## InAl2As2Sb (I-4m2), neutral Sb on the In site (Sb(In)), 54 atoms/cell
r2SCAN meta-GGA results
average outward displacement of the defect's nearest neighbors: 0.138 Å
largest displacement magnitude among host-lattice atoms: 0.139 Å

## CaIr2Ge2 (I4/mmm), neutral Ca vacancy, 25-atom cell
r2SCAN meta-GGA results
average outward displacement of the defect's nearest neighbors: 0.001 Å
largest displacement magnitude among host-lattice atoms: 0.062 Å

## Tl2Au4S3 (Pmmn), neutral vacancy on the Tl sublattice (V(Tl)), 36 atoms/cell
r2SCAN meta-GGA results
average outward displacement of the defect's nearest neighbors: -0.028 Å
largest displacement magnitude among host-lattice atoms: 0.210 Å

## CeCuOS (P4/nmm), neutral vacancy on the O sublattice (V(O)), 32 atoms/cell
GGA-PBEsol results
average outward displacement of the defect's nearest neighbors: 0.074 Å
largest displacement magnitude among host-lattice atoms: 0.081 Å